Calculated properties

* Co3Pt2Fe3 (R-3m, rhombohedral): DFT-LDA magnetic moment 14.25 μB per formula unit